DFT results

r2SCAN run on Ti3GaN [Cmcm], (011)-oriented surface finished: γ_surf = 2.16 J/m²